DFT results

When SrMg12 in I4/mmm, no. 139 is calculated with r2SCAN, the G is 24.8 GPa, the Young's modulus E is 60.4 GPa, the transverse contraction ratio is 0.22, the crystal density is 1.95 g/cm^3, the hydrostatic bulk modulus is 35.6 GPa and the universal elastic anisotropy index is 0.18.

In experiments on CaSeO4 (tetragonal, I41/a), the density is 3.93 g/cm³. When CaSeO4 in I41/amd, no. 141 is calculated with r2SCAN, the G is 32.5 GPa, the Young's modulus E is 85.4 GPa, the transverse contraction ratio is 0.31, the crystal density is 3.69 g/cm^3, the hydrostatic bulk modulus is 74.0 GPa and the universal elastic anisotropy index is 3.7.